As measured, HfBe2 (P6/mmm) has a density of 8.322 g/cm³ (X-ray density). Calculations on HfBe2 in P6/mmm with r2SCAN yield an energy above hull of 3 meV/atom, a cohesive energy of 4.85 eV/atom, a states at Fermi level of 0.49 per eV per atom, an unenhanced Sommerfeld coefficient of 3.48 mJ/(mol K²), a density of 8.33 g/cm³ and a formation energy with spin-orbit coupling of -0.199 eV/atom. With r2SCAN, we obtain for Ti2Te3 in C2/m an energy above hull of 24 meV/atom, a cohesive energy of 4.07 eV/atom, a states at Fermi level of 0.48 per eV per atom, an unenhanced Sommerfeld coefficient of 5.60 mJ/(mol K²), a density of 6.19 g/cm³ and a formation energy with spin-orbit coupling of -0.828 eV/atom. Calculations on BaNi2 in P2_1/m with r²SCAN+rVV10 yield an energy above hull of 86 meV/atom, a cohesive energy of 3.93 eV/atom, a states at Fermi level of 0.87 per eV per atom, an unenhanced Sommerfeld coefficient of 6.15 mJ/(mol K²) and a density of 5.11 g/cm³. Calculations on LaNi4Sn2 in I4/mcm with r2SCAN yield an energy above hull of 8 meV/atom, a cohesive energy of 4.56 eV/atom, a states at Fermi level of 0.56 per eV per atom, an unenhanced Sommerfeld coefficient of 9.24 mJ/(mol K²), a density of 8.66 g/cm³ and a formation energy with spin-orbit coupling of -0.405 eV/atom. With r2SCAN, we obtain for Cu10Ge3 in P6_3 an energy above hull of 36 meV/atom, a cohesive energy of 3.85 eV/atom, a states at Fermi level of 0.21 per eV per atom, an unenhanced Sommerfeld coefficient of 6.5 mJ/(mol K²) and a density of 8.70 g/cm³. With r2SCAN, we obtain for NbMnCo in Imma an energy above hull of 101 meV/atom, a cohesive energy of 4.87 eV/atom, a states at Fermi level of 0.99 per eV per atom, an unenhanced Sommerfeld coefficient of 7.02 mJ/(mol K²) and a density of 8.57 g/cm³. Calculations on Y2MgNi3Ge4 in P-4m2 with r2SCAN yield an energy above hull of 33 meV/atom, a cohesive energy of 4.60 eV/atom, a states at Fermi level of 0.36 per eV per atom, an unenhanced Sommerfeld coefficient of 8.5 mJ/(mol K²) and a density of 6.61 g/cm³. Calculations on cobalt distannide (CoSn2) in Fm-3m with r2SCAN yield an energy above hull of 58 meV/atom, a cohesive energy of 3.69 eV/atom, a states at Fermi level of 0.56 per eV per atom, an unenhanced Sommerfeld coefficient of 3.99 mJ/(mol K²), a density of 8.50 g/cm³ and a formation energy with spin-orbit coupling of 0.059 eV/atom. With r2SCAN, we obtain for TiWN2 in P4/mmm an energy above hull of 317 meV/atom, a cohesive energy of 6.45 eV/atom, a states at Fermi level of 0.50 per eV per atom, an unenhanced Sommerfeld coefficient of 4.72 mJ/(mol K²), a density of 11.01 g/cm³ and a formation energy with spin-orbit coupling of -0.881 eV/atom. Calculations on HgIn2Te2 in P2_1/m with r²SCAN+rVV10 yield an energy above hull of 86 meV/atom, a cohesive energy of 2.47 eV/atom, a states at Fermi level of 0.35 per eV per atom, an unenhanced Sommerfeld coefficient of 4.10 mJ/(mol K²), a density of 7.55 g/cm³ and a formation energy with spin-orbit coupling of -0.260 eV/atom. With r2SCAN, we obtain for BaCa2 in Fd-3m an energy above hull of 15 meV/atom, a cohesive energy of 2.06 eV/atom, a states at Fermi level of 0.95 per eV per atom, an unenhanced Sommerfeld coefficient of 6.72 mJ/(mol K²) and a density of 2.26 g/cm³. With r2SCAN, we obtain for LaAsO in P2_1/m an energy above hull of 20 meV/atom, a cohesive energy of 5.73 eV/atom, a states at Fermi level of 0.14 per eV per atom, an unenhanced Sommerfeld coefficient of 0.99 mJ/(mol K²) and a density of 6.14 g/cm³. With r2SCAN, we obtain for ScHfS3 in P2_1/m an energy above hull of 62 meV/atom, a cohesive energy of 5.78 eV/atom, a states at Fermi level of 0.54 per eV per atom, an unenhanced Sommerfeld coefficient of 6.35 mJ/(mol K²), a density of 5.06 g/cm³ and a formation energy with spin-orbit coupling of -1.928 eV/atom. With r2SCAN, we obtain for ZrCuZn in P-62m an energy above hull of 4 meV/atom, a cohesive energy of 3.97 eV/atom, a states at Fermi level of 0.70 per eV per atom, an unenhanced Sommerfeld coefficient of 4.92 mJ/(mol K²) and a density of 7.59 g/cm³. Calculations on Y2AuB2 in Cmmm with r2SCAN yield an energy above hull of 102 meV/atom, a cohesive energy of 5.47 eV/atom, a states at Fermi level of 0.63 per eV per atom, an unenhanced Sommerfeld coefficient of 7.40 mJ/(mol K²), a density of 7.81 g/cm³ and a formation energy with spin-orbit coupling of -0.671 eV/atom. With r2SCAN, we obtain for Sc2Nb3Si4 in P21/c an energy above hull of 0.0 meV/atom, a cohesive energy of 5.98 eV/atom, a states at Fermi level of 0.42 per eV per atom, an unenhanced Sommerfeld coefficient of 8.91 mJ/(mol K²) and a density of 5.28 g/cm³. With r2SCAN, we obtain for Rb2Cm3O6 in C2/m an energy above hull of 42 meV/atom, a cohesive energy of 5.49 eV/atom, a states at Fermi level of 0.69 per eV per atom, an unenhanced Sommerfeld coefficient of 1.97 ×10⁻⁴ k_B/K per atom, a density of 7.69 g/cm³ and a net moment of 20 μB per formula unit. Calculations on CuAuSe3 in Pnma with r2SCAN yield an energy above hull of 56 meV/atom, a cohesive energy of 3.06 eV/atom, a states at Fermi level of 0.33 per eV per atom, an unenhanced Sommerfeld coefficient of 3.90 mJ/(mol K²), a density of 7.17 g/cm³ and a formation energy with spin-orbit coupling of -0.084 eV/atom. Calculations on Fe2Pd7Pt2 in P-1 with r2SCAN yield an energy above hull of 15 meV/atom, a cohesive energy of 4.65 eV/atom, a states at Fermi level of 0.64 per eV per atom, an unenhanced Sommerfeld coefficient of 16.5 mJ/(mol K²), a density of 12.87 g/cm³ and a formation energy with spin-orbit coupling of -0.151 eV/atom. Calculations on Mg2Rh3Al5 in C2/c with r2SCAN yield an energy above hull of 97 meV/atom, a cohesive energy of 4.43 eV/atom, a states at Fermi level of 0.36 per eV per atom, an unenhanced Sommerfeld coefficient of 8.5 mJ/(mol K²) and a density of 5.30 g/cm³. With r2SCAN, we obtain for LaIrAsO in P4/nmm an energy above hull of 0.0 meV/atom, a cohesive energy of 6.24 eV/atom, a states at Fermi level of 0.28 per eV per atom, an unenhanced Sommerfeld coefficient of 2.68 mJ/(mol K²), a density of 9.65 g/cm³ and a formation energy with spin-orbit coupling of -2.039 eV/atom. As measured, Ag3AuTe2 (petzite, I4132) has a density of 9.214 g/cm³ (298 K, X-ray density). With r²SCAN+rVV10, we obtain for Ag3AuTe2 in Ibam an energy above hull of 85 meV/atom, a cohesive energy of 3.05 eV/atom, a states at Fermi level of 0.10 per eV per atom, an unenhanced Sommerfeld coefficient of 1.38 mJ/(mol K²), a density of 8.77 g/cm³ and a formation energy with spin-orbit coupling of 0.015 eV/atom. With r²SCAN+rVV10, we obtain for La6Os2PtBr3 in C2/m an energy above hull of 0.0 meV/atom, a cohesive energy of 5.58 eV/atom, a states at Fermi level of 0.38 per eV per atom, an unenhanced Sommerfeld coefficient of 10.8 mJ/(mol K²), a density of 7.74 g/cm³ and a formation energy with spin-orbit coupling of -1.132 eV/atom. Calculations on Ce3Pm4YN8 in R-3m with r2SCAN yield an energy above hull of 6 meV/atom, a states at Fermi level of 0.44 per eV per atom, an unenhanced Sommerfeld coefficient of 16.6 mJ/(mol K²), a density of 7.70 g/cm³ and a net moment without the 4f moments of Pm of 0.00 μB per formula unit. In the lab, CoSe (P63/mmc) shows a cohesive energy of 721 kJ/mol (heats of formation) and a density of 7.65 g/cm³ (hexagonal, 298 K). Calculations on NiAs-type CoSe in P63/mmc with r2SCAN yield an energy above hull of 85 meV/atom, a cohesive energy of 3.85 eV/atom, a states at Fermi level of 0.51 per eV per atom, an unenhanced Sommerfeld coefficient of 2.40 mJ/(mol K²) and a density of 7.32 g/cm³. Calculations on HfPdIn in P-62c with r2SCAN yield an energy above hull of 0.0 meV/atom, a cohesive energy of 4.90 eV/atom, a states at Fermi level of 0.36 per eV per atom, an unenhanced Sommerfeld coefficient of 2.55 mJ/(mol K²), a density of 11.63 g/cm³ and a formation energy with spin-orbit coupling of -0.610 eV/atom. Calculations on Hf2GeSb in P6_3/mmc with r2SCAN yield an energy above hull of 0.0 meV/atom, a cohesive energy of 5.49 eV/atom, a states at Fermi level of 0.52 per eV per atom, an unenhanced Sommerfeld coefficient of 4.92 mJ/(mol K²), a density of 10.41 g/cm³ and a formation energy with spin-orbit coupling of -0.704 eV/atom. Calculations on Ba4IrAg3 in Pm with r2SCAN yield an energy above hull of 58 meV/atom, a cohesive energy of 3.21 eV/atom, a states at Fermi level of 0.62 per eV per atom, an unenhanced Sommerfeld coefficient of 11.60 mJ/(mol K²), a density of 6.60 g/cm³ and a formation energy with spin-orbit coupling of -0.211 eV/atom. Calculations on Cu2AgAl in Pmmn with r2SCAN yield an energy above hull of 96 meV/atom, a cohesive energy of 3.64 eV/atom, a states at Fermi level of 0.31 per eV per atom, an unenhanced Sommerfeld coefficient of 2.92 mJ/(mol K²) and a density of 8.00 g/cm³. With r2SCAN, we obtain for Sc2PdPt2Zn in Ibam an energy above hull of 82 meV/atom, a cohesive energy of 5.16 eV/atom, a states at Fermi level of 0.46 per eV per atom, an unenhanced Sommerfeld coefficient of 6.48 mJ/(mol K²), a density of 10.39 g/cm³ and a formation energy with spin-orbit coupling of -0.974 eV/atom. With r2SCAN, we obtain for V2Te3 in P-1 an energy above hull of 4 meV/atom, a cohesive energy of 3.81 eV/atom, a states at Fermi level of 0.26 per eV per atom, an unenhanced Sommerfeld coefficient of 3.05 mJ/(mol K²), a density of 6.37 g/cm³ and a formation energy with spin-orbit coupling of -0.569 eV/atom. With r2SCAN, we obtain for Li4Nd3Ge4 in Immm an energy above hull of 0.0 meV/atom, a states at Fermi level of 0.24 per eV per atom, an unenhanced Sommerfeld coefficient of 6.1 mJ/(mol K²) and a density of 5.59 g/cm³.